PET-OMat-S (machine-learned potential) predicts that CuAu2In4 in #166 has a compression modulus of 64 GPa.